Computed values

compound & symmetry & functional & result \\
\hline
rhombohedral Na6InF12 & R-3, #148 & HSE & calculated direct band gap 3.11 eV \\
LiC(101) on BaTe(100), fit 2 & - & r2SCAN+rVV10 & ideal work of separation (W_sep) 0.346 J/m^2; shortest interatomic distance across the interface 2.86 Å; interfacial dipole -0.457 eV \\